Simulation summary

formula  symmetry  method  anisotropy constant K in PBEsol [MJ/m³]  anisotropy energy per magnetic atom in PBEsol [meV]  orbital moment of the most magnetic atom in PBEsol [μB]
FeIr4  I4/m  PBEsol with spin-orbit coupling in second variation  5.35  2.315  0.10